DFT results

| Crystal | Symmetry | Case | Method | Remark | Result |
|---|---|---|---|---|---|
| orthorhombic TaNb<sub>6</sub>Zn | Amm2, #38 | - | r2SCAN | - | interband ε<sub>2</sub> at 3 eV 16; interband ε<sub>2</sub> at 5 eV 15 |
| orthorhombic ordered ZnTe<sub>0.8</sub>S<sub>0.2</sub> | Imm2, #44 | - | r²SCAN and r²SCAN+rVV10 | signs depend on the cell's orientation | optical-phonon contribution to the Pockels tensor element r<sub>42</sub> -0.16 pm/V; optical-phonon contribution to the Pockels tensor element r<sub>23</sub> 0.05 pm/V; optical-phonon contribution to the Pockels tensor element r<sub>13</sub> 0.29 pm/V; optical-phonon contribution to the Pockels tensor element r<sub>51</sub> 0.23 pm/V; optical-phonon contribution to the Pockels tensor element r<sub>33</sub> 0.16 pm/V |
| monoclinic C<sub>12</sub>H<sub>18</sub>CdN<sub>2</sub>O<sub>6</sub> | C2/c, #15 | - | r²SCAN+rVV10 | - | effective mass of electrons 7.60 m₀ |
| Ca5AuIn4 | P4/mmm | - | r2SCAN | - | plasma frequency ω<sub>p</sub> 5.46 eV; root mean square (RMS) electron velocity on the Fermi surface 8.11 ×10⁵ m/s; ρ<sub>0</sub> × λ 14.3 ×10⁻¹⁶ Ω m²; smallest intraband plasma frequency 4.85 eV; ω<sub>p</sub>,max 5.75 eV; electrical resistivity times electron mean free path (ρ·λ) for transport along the best axis 12.9 ×10⁻¹⁶ Ω m² |
| tetragonal Er<sub>2</sub>CuGa | P4/mmm, #123 | - | r²SCAN with the coupling to phonons | - | electronic specific heat coefficient γ calculated with r2SCAN 7.56 mJ/(mol K²) |
| Fm-3m ZrN(100) on Ia-3 Sc2O3(100) | - | - | r²SCAN+rVV10 | - | shortest interfacial contact distance 2.00 Å; dipole-induced potential shift at the interface -1.47 eV |
| LaCuO3 | P21/c | (30-2) surface | r²SCAN+U | - | surface ionization energy 5.02 eV |
| cubic KYb<sub>3</sub>F<sub>10</sub> | Fm-3m, #225 | - | r²SCAN shifted to the HSE06 gap | - | direct-transition absorption onset at α = 10 × 10⁴ cm⁻¹ 6.55 eV; direct optical absorption coefficient α at λ = 589 nm 0.00 per μm; η<sub>max</sub> of an ideal 0.5 μm thick solar cell (direct transitions only) 0.0 % |
| Ni2S3 | R-3 | - | r2SCAN | - | mean atomic volume 15.7 Å³/atom |
| tetragonal ordered BaPb<sub>3</sub>Se<sub>2.5</sub>S<sub>1.5</sub> | I4/mmm, #139 | - | r2SCAN | - | heat of formation -1.08 eV per atom |
| C5H4O2N4 | P-1 | - | r²SCAN+rVV10 | - | effective mass of electrons 4.50 m₀ |
| cubic LiCu<sub>3</sub>TiSe<sub>4</sub> | P-43m, #215 | - | r2SCAN | - | elastic stiffness C11 83.1 GPa; elastic stiffness C12 32.0 GPa; elastic stiffness C44 20.2 GPa |
| TiCoPdSn | F-43m | 119Sn Mössbauer spectrum | r2SCAN | - | chemical isomer shift of tin relative to SnO<sub>2</sub> or CaSnO<sub>3</sub> 1.24 mm/s; Sn Mössbauer ΔE<sub>Q</sub> 0.08 mm/s; electric field gradient (EFG) V<sub>zz</sub> at tin nuclei -0.99 ×10²¹ V/m²; tin electric field gradient (EFG) asymmetry parameter 0.00 |
| orthorhombic SrLaSi<sub>2</sub> | Pmc2<sub>1</sub>, #26 | - | PBEsol | without LO-TO splitting | highest-frequency Γ mode without LO–TO splitting 334 cm^-1 |
| IrPt | R-3m | - | r2SCAN | - | theoretical band gap including spin-orbit coupling 0.00 eV |
| tetragonal Mg<sub>2</sub>HfS<sub>4</sub> | P4<sub>1</sub>22, #91 | - | r2SCAN | - | number of 5d electrons per hafnium atom in filled states 2.5; number of 3p electrons per sulfur atom in filled states 5.1; centroid of the occupied S 3p PDOS (E<sub>VBM</sub> = 0) -1.94 eV |
| tetragonal Cs<sub>3</sub>ZnBr<sub>5</sub> | I4/mcm, #140 | - | r²SCAN+rVV10 and r²SCAN | - | frequency of the strongest IR mode 215 cm^-1; band strength A of the most intense IR absorption 172 km/mol; sum of IR intensities 523 km/mol; highest polar longitudinal optical phonon frequency 231 cm^-1 |
| monoclinic Ba<sub>3</sub>Al<sub>2</sub>P<sub>4</sub> | C2/c, #15 | - | r²SCAN + spin-orbit coupling | - | Seebeck coefficient along the maximum-conductivity direction at zero doping and T = 900 K 306 μV/K; S (undoped, second-best conducting axis, 900 K) -573 μV/K; undoped Seebeck coefficient along the third-best conducting direction at 900 K -329 μV/K |
| monoclinic TaOI<sub>2</sub> | C2/m, #12 | nitrogen substitutional on oxygen | r²SCAN+rVV10 with HSE06 band edges | - | (0/-) CTL above the VBM 0.58 eV; (0/-) CTL below the CBM 1.09 eV |
| triclinic VP<sub>2</sub>O<sub>4</sub>Cl<sub>7</sub> | P-1, #2 | - | r²SCAN+rVV10 | - | number of 3d electrons per vanadium atom in filled states 3.0; centroid of the occupied V 3d PDOS (E<sub>VBM</sub> = 0) -3.02 eV; number of 3p electrons per phosphorus atom in filled states 1.3; centroid of the occupied P 3p PDOS (E<sub>VBM</sub> = 0) -5.45 eV; number of 2p electrons per oxygen atom in filled states 4.8; centroid of the occupied O 2p PDOS (E<sub>VBM</sub> = 0) -2.99 eV |
| monoclinic Ca<sub>2</sub>ErTaO<sub>6</sub> | P2<sub>1</sub>/c, #14 | - | r²SCAN, of the electrons alone, at long wavelengths | - | birefringence Δn 0.024; optical refractive index 2.017 |
| triclinic TiTeSe<sub>2</sub>S<sub>2</sub> | P-1, #2 | - | rVV10 | - | lowest optical-branch frequency at the BZ center (negative for an imaginary mode) -83.68 cm^-1 |
| monoclinic Li<sub>3</sub>Ca<sub>2</sub>NbO<sub>6</sub> | C2/m, #12 | - | r2SCAN | - | electron DOS effective mass 4.1 m₀; electron effective density of states (Nc) at room temperature 2.1e+20 per cm³; gap to the next-higher conduction band 0.10 eV; effective mass of a hole (m*<sub>h</sub>) 2.8 m₀; density of states effective mass of holes 6.9 m₀; effective density of states in the valence band at room temperature 4.6e+20 per cm³ |
| monoclinic C<sub>6</sub>H<sub>12</sub>Cl<sub>2</sub>CuN<sub>4</sub>O<sub>4</sub> | P2<sub>1</sub>/c, #14 | - | r²SCAN+rVV10 | - | energy above the hull (EAH) 103 meV/atom; energy of cohesion 4.42 eV per atom; density 1.99 g/cm^3 |